First-principles data

| compound | space group | case | functional | remark | calculated band gap [eV] | experiment |
|---|---|---|---|---|---|---|
| CaSb2Te4 | R-3m, #166 | - | HSE | - | 0.87 | - |
| Mg2Cd3S4Se | Imm2, #44 | - | PBEsol+U | - | 1.52 | - |
| KY(SeO3)2 | Pnma, #62 | - | HSE | - | 5.71 | - |
| SnGeSTe | R3m, #160 | +2.4% biaxial strain in the (0001) plane, other dimensions held | HSE | doubtful: the k-points may have missed a band edge, or a crossing of bands | 0.50 | - |
| Mg3Hg2Se5 | I-4m2, #119 | - | HSE | - | 1.45 | - |
| Ra2VSi2O8 | P4bm, #100 | - | r2SCAN+U | - | 2.37 | - |
| HfRu2TiN2 | Pm, #6 | - | WC | - | 0.00 | - |
| AgIn(SO4)2 | R-3 | - | r²SCAN | - | 3.54 | - |
| La4GeTeSe2 | P2/m, #10 | - | HSE | - | 0.00 | - |
| B6P | R-3m, #166 | - | HSE06+D3 | - | 3.29 | band gap = 3.3 eV (300 K, indirect) |
| orthorhombic Ba2SiO4 | - | on the r2SCAN structure | HSE06 with spin-orbit coupling | - | 6.42 | - |
| Be2Al2O5 | C222_1, #20 | - | DD-r2SCANH | - | 10.16 | - |
| Rb2PuO2Cl4 | C2/m, #12 | +2.4% biaxial strain in the (001) plane | r2SCANh | - | 2.51 | - |
| CsAsO3 | Pbcm, #57 | - | HSE | - | 5.12 | - |
| orthorhombic BaSi2 | Pnma | - | r2SCAN+rVV10 | - | 0.96 | band gap = 1.3 eV (orthorhombic BaSi2 type, 300 K, indirect) |
| KCuRe2O8 | P-3, #147 | - | HSE | - | 2.50 | - |